DFT results

Within PET-MAD-S 1.6 (machine-learned potential), orthorhombic In4AlP2Sb3 (space group Imm2) is found to have a Θ_D (elastic) of 240.5 K.
orthorhombic Ti2TaAl9 (space group Fmmm) was studied in PBEsol, where its Θ_D (elastic) equals 611.8 K.
orthorhombic Ta4ReWMnCr (space group Pmm2) (1/1 superlattice) was studied in PET-OMat-S (machine-learned potential), where its Θ_D (elastic) equals 329.0 K.
Within PBEsol, Ni3As2O8 (space group P-1) is found to have a Θ_D (elastic) of 419.7 K.
Within PBEsol, monoclinic Fe2AlGa3 (space group C2) (remark: doubtful) is found to have a Θ_D (elastic) of 465.4 K.
Within r2SCAN, orthorhombic AlGaBi2O8 (space group Immm) is found to have a Θ_D (elastic) of 505.9 K.
Within MACE-MPA-0 (machine-learned potential), monoclinic AgAu5In2 (space group C2) is found to have a Θ_D (elastic) of 118.9 K.
tetragonal MgBeHg2S4 (space group I-42m) was studied in HISS, where its Θ_D (elastic) equals 268.9 K.
orthorhombic Sr4Ag3Ga (space group Pmm2) was studied in PBEsol, where its Θ_D (elastic) equals 179.1 K.
Within PBEsol, monoclinic NbVB6 (space group Cm) is found to have a Θ_D (elastic) of 1088 K.
Within r2SCAN, orthorhombic La2Ti2HfZrPt4 (space group C222) is found to have a Θ_D (elastic) of 227.2 K.
monoclinic YSc5SiSe3S2 (space group Cm) was studied in PET-MAD-S 1.6 (machine-learned potential), where its Θ_D (elastic) equals 421.4 K.
Within PBEsol, tetragonal RbBe4As3 (space group P4/mmm) is found to have a Θ_D (elastic) of 365.9 K.
orthorhombic InAlSb2 (space group Pmm2) was studied in PET-OMAD-S (machine-learned potential), where its Θ_D (elastic) equals 224.8 K.
Within MACE-MPA-0+D3(BJ) (machine-learned potential), orthorhombic TaSbO5 (space group Pmc2_1) (remark: doubtful) is found to have a Θ_D (elastic) of 485.1 K.
orthorhombic MgCdAs4 (space group F222) (1/1 superlattice) was studied in PET-OMat-S (machine-learned potential), where its Θ_D (elastic) equals 200.9 K.